According to DFT (r2SCAN), Y3Rh2Sb3 (P21/m) has a unit cell volume of 376.0 Å³ and a number of formula units Z of 2.
According to DFT-PBEsol, Co₄VGe₆ (I-42m, #121) has a unit cell volume of 312.4 Å³ and a number of formula units Z of 2.
At the hybrid DFT (HSE06) level, GeTe₂ (I4/mcm, #140) shows a unit-cell volume of 332.3 Å³, a number of atoms in the cell of 12 and a volume per atom of 27.69 Å³.
According to DFT-PBEsol, hexagonal FeTe (P6₃/mmc, #194) has a unit-cell volume (4 atoms) of 69.28 Å³ and a volume per atom of 17.32 Å³.
According to PET-MAD-S 1.6 (machine-learned potential), Zn₆S₅Se (P3m1, #156) has a volume of the unit cell (12 atoms) of 241.2 Å³ and a volume per atom of 20.10 Å³.
According to DFT (r2SCAN), Ba2Sr2Ca15 (R-3m) has a unit-cell volume (hexagonal axes) of 2838 Å³, a number of atoms in the cell of 57 and a volume per atom of 49.79 Å³.
According to DFT-PBE, otavite (CdCO₃) has a cell volume (hexagonal axes, 30 atoms) of 360.0 Å³.
At the hybrid DFT (HSE06) level, Y₂CaS₄ (Pnma, #62) shows a unit cell volume of 663.0 Å³, a number of formula units Z of 4 and a volume per atom of 23.68 Å³.